DFT results

Formula, Space group, Method, Result
trigonal Sr2Ca, #164, r2SCAN+rVV10, highest magnetic moment on any atom 0.05 Bohr magnetons; saturation magnetisation μ_0M_s 0.03 T; absolute spin polarisation at the Fermi level 11 %
tetragonal perovskite BiCoO3, -, r2SCAN+U, theoretical direct band gap 2.20 eV